- monoclinic zirconium oxide, Ca–Nb complex (Ca_Zr–Nb_Zr): HSE06 (remark: the host may rearrange around Ca_Zr–Nb_Zr(+1)) total magnetic moment in charge state +1 0 μB
- fluorite calcium difluoride, O–vacancy complex (O_F–Vac_Ca): HSE06 (remark: O_F–v_Ca(-3) may not be converged; O_F–v_Ca can rearrange into a lower defect) total magnetic moment in charge state -3 0 μB
- monoclinic hafnium dioxide, Sn–vacancy complex (Sn_Hf–Vac_Hf): HSE06 (remark: Sn_Hf–v_Hf(-4) may not be converged; Sn_Hf–v_Hf can rearrange into a lower defect) total magnetic moment in charge state -4 0 μB
- zinc-blende GaSb (F-43m), Si on Sb's site: HSE06 total magnetic moment in charge state -1 0 μB
- diamond (carbon), As–O complex (As_C–O_C): HSE06 (remark: As_C–O_C(0) has rearranged away from the named sites) total magnetic moment in charge state 0 1 μB
- 4H-carborundum, Mg–C complex (Mg_Si–C_i): HSE06 (remark: Mg_Si–C_i(+2) can rearrange into a lower defect; Mg_Si–C_i can rearrange into a lower defect) total magnetic moment in charge state +2 0 μB
- zinc-blende indium(III) phosphide, Be–Be complex (Be_In–Be_In): HSE06 (remark: the host may rearrange around Be_In–Be_In(0)) total magnetic moment in charge state 0 0 μB
- zinc-blende gallium(III) arsenide (F-43m, cubic), Li interstitial (Li_i): HSE06 total magnetic moment in charge state +1 0 μB
- hexagonal La2O3 (P-3m1), vacancy of O next to interstitial H: HSE06 (remark: the atom fills the vacancy) total magnetic moment in charge state +1 0 μB
- c-elemental silicon, In–Pt complex (In_Si–Pt_Si): HSE06 total magnetic moment in charge state +1 0 μB, total magnetic moment in charge state 0 1 μB, total magnetic moment in charge state -1 0 μB
- zinc-blende boron nitride, S–vacancy complex (S_N–Vac_N): HSE06 (remark: S_N–v_N(0) can rearrange into a lower defect; S_N–v_N can rearrange into a lower defect) total magnetic moment in charge state 0 0 μB
- alpha-Al2O3 (R-3c), Ga on Al's site next to interstitial H: HSE06 (remark: Ga_Al–H_i(-3) has rearranged away from the named sites; some electrons of Ga_Al–H_i(-3) may be the host's own) total magnetic moment in charge state -3 0 μB